r2SCAN meta-GGA gives LaGeSi in Imma a K_0 of 75 GPa.

r2SCAN meta-GGA gives Ba2Ge (barium germanide) in Pnma (for T = 600 K) a median heat-carrier MFP of 5.9 nm, a median group velocity of heat-carrying phonons of 1.3 km/s and a median phonon scattering time for heat-carrying modes of 4.3 ps.